Q: What does r2SCAN give for CsNa2GaF6 (R3)?
A: The magnitude of the Ga quadrupole coupling constant is 0.732 MHz and the highest ν$_{NQR}$(Ga) is 0.366 MHz.